Simulation summary

Fe5B6 (Cmmm) / r²SCAN / net magnetic moment: 0.83 μB/atom